First-principles data

- Sm3Lu3MoTe2 [Amm2]: r2SCAN (remark: 4f moments left out) magnetic moment 0.00 μB per formula unit
- MoAs2S [P-1]: HSE06+D3 magnetic moment per formula unit 0.00 μB
- HfPd4In3 [I4/mmm]: r2SCAN total magnetic moment 0.00 μB per formula unit
- TmLuO4 [P2/m]: r2SCAN+rVV10 (remark: 4f moments left out) net moment per formula unit 0.00 μB
- Cs2ZnCoO4 [I-4]: r2SCAN net moment 0.00 μB per formula unit
- CuLa [Pnma]: r2SCAN net moment per formula unit 0.00 μB
- tetradymite-type Bi2TeSe2: r2SCAN magnetic moment 0.00 μB/formula unit
- VNaSi2O6 [C2/c]: PBE0 (remark: in its own antiferromagnetic order) magnetic moment 0.00 μB per formula unit